First-principles data

trigonal PdTeSe [P3m1] by r2SCAN+rVV10 => exfoliation energy 40.7 meV/Å²
monoclinic Mg₄GeSe₃S₂ [Cm] by r²SCAN => lattice constant a 12.08 Å, lattice constant b 5.440 Å, lattice constant c 8.544 Å, density 3.937 g/cm³, mean distance to the nearest neighbour 2.639 Å, β of the conventional cell 135.0 °